Calculated properties

When UIn2TlCl8 in P2/m is calculated with r2SCAN+rVV10, the energy above hull is 149 meV/atom, the cohesive energy is 3.52 eV/atom, the density is 4.16 g/cm³ and the formation energy with spin-orbit coupling is -1.500 eV/atom.

We ran r2SCAN shifted to the HSE06 gap on AmAl4Gd3O12 in Pm and found that its onset of direct absorption at 1 per μm is 3.61 eV, its calculated onset above band gap is 0.34 eV, its onset of direct absorption at 10 per μm is 3.66 eV, its direct absorption at 589 nm is 0.00 per μm and its efficiency of an ideal solar cell 0.5 μm thick by direct absorption is 0.8 %.